First-principles data

According to r2SCAN, TaPd4 (space group #87) has a lowest optical phonon at the zone centre (negative if imaginary) of 112.2 cm⁻¹.
At the r2SCAN + SOC level, holes in beta-PbO2 (space group P42/mnm) (remark: The undoped crystal's own electrons and holes change the coefficient by 10 μV/K or more up to 10²⁰ per cm³ at 300 K, up to 10²¹ at 600 K and up to 10²¹ at 900 K, and the second set's often at heavier doping and lower temperature too. Those values, of which some even have their sign reversed, hang on the overlap, and on giving electrons and holes the same relaxation time. r2SCAN can close a real gap) shows a Seebeck coefficient at 900 K (doping 1e+18 per cm³) of -19 μV/K, a Seebeck coefficient at 900 K (doping 1e+19 per cm³) of -18 μV/K, a Seebeck coefficient at 900 K (doping 1e+20 per cm³) of -3 μV/K and a Seebeck coefficient at 900 K (doping 1e+21 per cm³) of 107 μV/K.
At the r2SCAN level, P3TeO9 (space group #9) shows an electron mass (along b) of 17 m_e, an electron mass (normal to the bc plane) of 18 m_e and an electron mass (along c) of 39 m_e.
According to MS-B86bl, LuCoGe3 (space group #107) has a volume of 16.9 Å³ per atom.
At the r2SCAN level, CrThS3 (space group Pnma) shows a vibrational free energy (50 K) of 36 meV/atom, a vibrational free energy (100 K) of 32 meV/atom, a vibrational free energy (200 K) of 15 meV/atom, a vibrational free energy (298 K) of -12 meV/atom, a vibrational free energy (600 K) of -139 meV/atom and a vibrational free energy (1000 K) of -365 meV/atom.
At the r2SCAN + SOC level, electrons in YWN3 (space group #161) shows a Seebeck coefficient at 900 K (doping 1e+18 per cm³) of -729 μV/K, a Seebeck coefficient at 900 K (doping 1e+19 per cm³) of -530 μV/K, a Seebeck coefficient at 900 K (doping 1e+20 per cm³) of -333 μV/K and a Seebeck coefficient at 900 K (doping 1e+21 per cm³) of -146 μV/K.
At the r2SCAN+rVV10 level, CuSbTe (space group #12) shows an elastic constant (C46) of 0.6 GPa.
At the r2SCAN level, SrHfN2 (space group #129) (T/K = 600) shows a median free path (heat carriers) of 5.0 nm, a median speed (heat carriers) of 2.7 km/s and a median lifetime (heat carriers) of 2.2 ps.